Computed values

MnIr₂Ga₈ (No. 12) / r2SCAN / nearest-neighbour bond length d(Mn–Ga): 2.34 angstrom / nearest-neighbour bond length d(Ir–Ga): 2.45 angstrom
SrMg (100) [Pm3̄m]/LaCuO₂ (011̄2) [R3̄m] contact / r2SCAN+rVV10 with HSE06 band edges (remark: this method failed a lab check: a barrier's change between two metals on one substrate) / φBn: 0.597 eV / φBp: 3.22 eV
Bi₂CuFeO₆ (No. 146) / r2SCAN+U / K/G: 2.11 / speed of sound (longitudinal): 4.76 km s⁻¹ / shear wave velocity: 2.57 km s⁻¹ / vm: 2.86 km s⁻¹ / Debye temperature: 372 K / κph,min: 1.0 W/(m K)
CsOsTaO6 (Imma) / r2SCAN / average on-site plus induced spin moment μs per Os: 1.98 μB
CaLaCrMoO₆ (No. 7) / r2SCAN / incompressibility: 186 GPa
Ba2NbF8 (Cm) / r2SCAN / volume: 15.4 Å^3/atom
Cu₅Al₇ (No. 38) / MACE-MPA-0 (machine-learned potential) / incompressibility: 102 GPa
CoCl3 (P-31m) / GW (G0W0 from HSE06) (remark: doubtful: differences from other cells or methods may come from unequal k-meshes, smearings or other settings) / threshold energy for strong absorption (10 per micrometer): 4.737 eV
Hf3PtC (Cmcm) / r2SCAN / real part of the relative permittivity at 633 nm: -2.3 / dielectric loss factor ε″ at 633 nm wavelength: 19
Al₇P₂As₃Sb₂ (No. 160) / PBEsol (remark: without LO-TO splitting) / maximum zone-center phonon frequency (no LO-TO splitting): 439 cm⁻¹
Ba₇Ru₄O₁₅Br₂ (No. 166), 99Ru Mössbauer parameters / r2SCAN / mean isomer shift δ with respect to metallic ruthenium: -0.13 mm/s
ZrSSe/ZrS₂ vdW heterojunction / HSE06 with r2SCAN's spin-orbit shift / calculated band gap of ZrS₂: 1.98 eV / calculated band gap of ZrSSe: 1.38 eV
Sc₃Mn₃Ge₂Si (No. 189) / r2SCAN / magnitude of the Mn quadrupole coupling constant: 24.3 MHz / highest NQR transition frequency for Mn: 7.09 MHz / germanium electric field gradient (Vzz): -3.46 ×10²¹ V/m² / EFG asymmetry parameter η at the Ge site: 0.54 / magnitude of the Ge quadrupole coupling constant: 16.4 MHz / highest NQR transition frequency for Ge: 2.67 MHz
ordered MgTe₀.₅Se₀.₅ (No. 160) / r2SCAN and r2SCAN+rVV10 (remark: signs depend on the cell's orientation) / ionic Pockels coefficient r13: -0.12 pm/V / ionic Pockels coefficient r22: -0.44 pm/V / ionic Pockels coefficient r51: -0.30 pm/V / ionic Pockels coefficient r33: 1.00 pm/V
Sc₄SiSeS₂ (No. 10) / r2SCAN / nearest-neighbour bond length d(Sc–S): 2.61 angstrom / nearest-neighbour bond length d(Sc–Si): 2.63 angstrom / nearest-neighbour bond length d(Sc–Se): 2.72 angstrom
Sc2GeSi (Amm2) / r2SCAN+rVV10 / volume: 18.4 Å^3/atom
Y₃Ni₂Ga₄ (No. 12) / r2SCAN / 4p orbital population per Ga atom (occupied states): 2.4 / mean energy of the filled gallium 4p states measured from the Fermi level: -2.43 eV
SrCu₆F₈ (No. 148) / PET-MAD-S 1.6 (machine-learned potential) / minimum optical phonon frequency ω_min at the Γ point (imaginary modes negative): 67.90 cm⁻¹
kesterite copper cadmium germanium selenide (No. 82) / SevenNet-l3i5 (machine-learned potential) / minimum optical phonon frequency ω_min at the Γ point (imaginary modes negative): 49.26 cm⁻¹
Li₃Ni₂SbO₆ (No. 12), T/K = 300 / r2SCAN+U / lattice contribution to the thermal conductivity parallel to a: 5.5 W/(m K) / lattice thermal conductivity along [010]: 5.4 W/(m K) / c-axis lattice thermal conductivity: 3.6 W/(m K)
ZrRu₆Al₅ (No. 71) / r2SCAN / ΔHf: -0.72 eV per atom
YSc2Au2 (P4/mbm) / r2SCAN / Drude plasma energy ħΩ_p: 2.47 eV / root mean square (RMS) electron velocity on the Fermi surface: 2.00 ×10⁵ m/s / product of electrical resistivity ρ and carrier mean free path λ: 18.0 ×10⁻¹⁶ Ω m² / smallest intraband plasma frequency: 2.31 eV / Drude plasma energy (maximum over directions): 2.78 eV / ρ0λ along the best axis: 16.1 ×10⁻¹⁶ Ω m²
CoSi₂ (110)/single-layer PbI₂ junction / r2SCAN+rVV10 / unrelaxed work of separation W_sep: 0.254 J m⁻² / interface distance d: 3.494 angstrom / work function Φ of the contact: 4.976 eV / shift of the vacuum level caused by the 2D overlayer: -0.322 eV
InCr₂F₆ (No. 5) / r2SCAN+U shifted to the HSE06 gap / refractive index at 589 nm at 18° to the c axis: 1.65 / n (E ∥ b, λ = 589 nm): 1.67 / refractive index at 589 nm in a direction 17° from the a axis: 1.69
ZrW2C3 (Immm) / PET-OMAD-S (machine-learned potential) / minimum optical phonon frequency ω_min at the Γ point (imaginary modes negative): 37.79 cm⁻¹
Ge7Si9 (Pm), N on Ge's site, site 1b at 0.38 0.5 1.0 / r2SCAN with HSE06 band edges / no. of unpaired e⁻ (charge 0): 1 / no. of unpaired e⁻ (charge -1): 0.00
Sr₂.₂₅Ca₀.₇₅SiO (No. 62), randomly mixed alloy / r2SCAN+rVV10 / alloy mixing energy E_mix: 15.7 meV atom⁻¹ / symmetric Margules parameter W: 0.140 eV per shared site / ρ: 3.73 g/cm3 / excess volume over the linear Vegard interpolation between end members: 0.3 %
Ca₄AuSb₂ (No. 122) / r2SCAN / mean E_vac for a set of vacancies: 0.91 eV
Mo (110)/YSi (010) / r2SCAN+rVV10 / separation work: 2.68 J m⁻² / interfacial work of adhesion (bounded above by 2γ of the metal): 2.68 J m⁻² / Young's contact angle: 102 degrees / interface spacing: 1.82 angstrom
TlF4 (C2/m) / r2SCAN+rVV10 shifted to the HSE06 gap / long-wavelength index of refraction: 1.58 / high-frequency dielectric constant ε∞: 2.51 / index of refraction at 589 nm: 1.61 / Δn (long-wavelength limit): 0.139 / birefringence at a wavelength of 589 nm: 0.145 / νd: 35
Ca₂Y₃Co₅C₅ (No. 131) / r2SCAN / maximum local magnetic moment: 1.52 μB / μ_0M_s: 0.00 T / magnitude of the spin polarization at the Fermi level: 0.00 % / ferromagnetic stabilization energy relative to the lowest competing magnetic order: -62.2 meV per magnetic atom
SrTiV2O8 (P-3), on the lattice of SrGeV2O8 / HSE06+BSE / EB of the lowest-lying direct exciton: 1.037 eV / energy of the lowest optically active exciton: 3.432 eV / BSE refractive index at 589 nm: 2.313